When In2Ga2P3As (space group Amm2) is calculated with PBE, the volume of the unit cell is 388.2 Å³ and the number of formula units Z is 2.
We ran PET-OMat-S (machine-learned potential) on ScGaAl2O6 (space group Cm) and found that its volume of the unit cell is 219.6 Å³, its number of atoms in the cell is 20 and its volume per atom is 10.98 Å³.
We ran r2SCAN+D3(BJ) on ordered NbZr0.5Ti0.5S2Se2 (space group C2/m) and found that its volume of the unit cell is 514.2 Å³, its number of atoms in the cell is 24 and its volume per atom is 21.43 Å³.
We ran PBEsol on chalcopyrite CuBSe2 and found that its volume of the unit cell is 265.7 Å³, its number of atoms in the cell is 16 and its volume per atom is 16.61 Å³.
We ran LDA on Hf2SnV2Se10 (space group P-3m1) and found that its volume of the unit cell (15 atoms) is 322.5 Å³.
When TaSiP (space group P4/nmm) is calculated with PBEsol, the volume of the unit cell (Z = 2) is 88.86 Å³.
When ZnPb3O4 (space group P4mm) is calculated with r2SCAN+rVV10, the volume of the unit cell is 143.3 Å³ and the number of atoms in the cell is 8.
When Ba2Mg3O5 (space group P4/nmm) is calculated with r2SCAN, the volume of the unit cell (Z = 2) is 280.2 Å³.